DFT results

K3C2O6 (space group Pnnm) | r2SCAN | ΔE_hull 47 meV atom⁻¹ | cohesive energy 4.89 eV atom⁻¹ | DOS at EF 0.78 per eV per atom | band-structure Sommerfeld coefficient γ_band 20.2 mJ/(mol K²) | theoretical density 2.11 g cm⁻³
lanthanum palladium platinum arsenide La2PdPt4As3 (space group P-4m2) | r2SCAN | ΔE_hull 115 meV atom⁻¹ | cohesive energy 5.27 eV atom⁻¹ | DOS at EF 0.50 per eV per atom | band-structure Sommerfeld coefficient γ_band 11.7 mJ/(mol K²) | theoretical density 11.7 g cm⁻³ | formation energy with SOC -0.919 eV atom⁻¹
Ag5SbSe4 (space group Immm) | r2SCAN | ΔE_hull 82 meV atom⁻¹ | cohesive energy 2.79 eV atom⁻¹ | DOS at EF 0.05 per eV per atom | band-structure Sommerfeld coefficient γ_band 1.1 mJ/(mol K²) | theoretical density 6.85 g cm⁻³ | formation energy with SOC -0.089 eV atom⁻¹
LaY2Rh9 intermetallic (space group R-3m) | r2SCAN | ΔE_hull 0.0 meV atom⁻¹ | cohesive energy 5.69 eV atom⁻¹ | DOS at EF 0.91 per eV per atom | band-structure Sommerfeld coefficient γ_band 25.8 mJ/(mol K²) | theoretical density 9.88 g cm⁻³
Mn2V4Ge3C3 (space group C2/c) | r2SCAN | ΔE_hull 85 meV atom⁻¹ | cohesive energy 5.33 eV atom⁻¹ | DOS at EF 0.51 per eV per atom | band-structure Sommerfeld coefficient γ_band 14.5 mJ/(mol K²) | theoretical density 6.65 g cm⁻³
V2Mo5 intermetallic (space group C2/m) | r2SCAN | ΔE_hull 2 meV atom⁻¹ | cohesive energy 5.47 eV atom⁻¹ | DOS at EF 0.52 per eV per atom | band-structure Sommerfeld coefficient γ_band 8.61 mJ/(mol K²) | theoretical density 9.26 g cm⁻³
Rb5Pb3Br12 (space group P-62m) | r2SCAN+rVV10 | ΔE_hull 25 meV atom⁻¹ | cohesive energy 3.04 eV atom⁻¹ | DOS at EF 0.41 per eV per atom | band-structure Sommerfeld coefficient γ_band 19.4 mJ/(mol K²) | theoretical density 4.52 g cm⁻³ | formation energy with SOC -1.432 eV atom⁻¹
C14 Ru2Y | r2SCAN | ΔE_hull 0.0 meV atom⁻¹ | cohesive energy 5.89 eV atom⁻¹ | DOS at EF 1.00 per eV per atom | band-structure Sommerfeld coefficient γ_band 7.05 mJ/(mol K²) | theoretical density 9.14 g cm⁻³
RuRh2 (space group C2/m) | r2SCAN | ΔE_hull 25 meV atom⁻¹ | cohesive energy 5.71 eV atom⁻¹ | DOS at EF 1.12 per eV per atom | band-structure Sommerfeld coefficient γ_band 7.92 mJ/(mol K²) | theoretical density 12.44 g cm⁻³
tantalum chromium silicide TaCrSi (space group P-62m) | r2SCAN | ΔE_hull 11 meV atom⁻¹ | cohesive energy 5.81 eV atom⁻¹ | DOS at EF 0.46 per eV per atom | band-structure Sommerfeld coefficient γ_band 3.24 mJ/(mol K²) | theoretical density 10.52 g cm⁻³ | formation energy with SOC -0.442 eV atom⁻¹
Fe13Ga9 intermetallic (space group C2/m) | r2SCAN | ΔE_hull 25 meV atom⁻¹ | cohesive energy 4.01 eV atom⁻¹ | DOS at EF 0.42 per eV per atom | band-structure Sommerfeld coefficient γ_band 21.6 mJ/(mol K²) | theoretical density 7.84 g cm⁻³
LaPtIn3 (space group I4mm) | r2SCAN | ΔE_hull 34 meV atom⁻¹ | cohesive energy 4.11 eV atom⁻¹ | DOS at EF 0.47 per eV per atom | band-structure Sommerfeld coefficient γ_band 5.50 mJ/(mol K²) | theoretical density 9.06 g cm⁻³ | formation energy with SOC -0.738 eV atom⁻¹
V5RhIr4 intermetallic (space group P4/mmm) | r2SCAN | ΔE_hull 49 meV atom⁻¹ | cohesive energy 6.26 eV atom⁻¹ | DOS at EF 0.88 per eV per atom | band-structure Sommerfeld coefficient γ_band 20.7 mJ/(mol K²) | theoretical density 13.67 g cm⁻³ | SOC-corrected cohesive energy 5.92 eV atom⁻¹
NaCm2F8 (space group C2/m) | r2SCAN | ΔE_hull 0.0 meV atom⁻¹ | cohesive energy 5.11 eV atom⁻¹ | DOS at EF 0.25 per eV per atom | band-structure Sommerfeld coefficient γ_band 0.71 ×10⁻⁴ k_B/K per atom | theoretical density 7.32 g cm⁻³ | total magnetic moment 13 μB per formula unit
HfRh5Ga4 intermetallic (space group P4/mmm) | r2SCAN | ΔE_hull 51 meV atom⁻¹ | cohesive energy 5.27 eV atom⁻¹ | DOS at EF 0.28 per eV per atom | band-structure Sommerfeld coefficient γ_band 6.7 mJ/(mol K²) | theoretical density 11.35 g cm⁻³ | formation energy with SOC -0.776 eV atom⁻¹
titanium tantalum indium carbide TiTa3In2C2 (space group P3m1) | r2SCAN | ΔE_hull 27 meV atom⁻¹ | cohesive energy 6.64 eV atom⁻¹ | DOS at EF 0.37 per eV per atom | band-structure Sommerfeld coefficient γ_band 6.96 mJ/(mol K²) | theoretical density 11.43 g cm⁻³ | formation energy with SOC -0.573 eV atom⁻¹